DFT-r2SCAN gives the 99Ru Mössbauer effect in Eu$_3$RuO$_7$ in Cmcm a δ(Ru) relative to metallic Ru of 0.05 mm/s, a Ru Mössbauer quadrupole coupling constant e²qQ of 0.49 mm/s, an EFG V$_{zz}$ (Ru) of 6.38 ×10²¹ V/m² and a η$_Q$(Ru) of 0.01.
DFT-r2SCAN gives a (001)-oriented surface of Sr$_2$SnO$_4$ in P4$_2$/ncm (2 O termination above 2 Sr, from the bulk band edges) a surface electron affinity (EA) of 0.98 eV.